{"formula": "tetragonal Sr2CuZnO4", "sg": "P4/mmm", "xc": "DFT-LDA", "density of states within about 0.2 eV of the Fermi energy [states/eV per atom]": 0.086}
{"formula": "tetragonal Ni2TlSe2", "sg": "I4/mmm", "xc": "rVV10", "density of states within about 0.2 eV of the Fermi energy [states/eV per atom]": 0.947}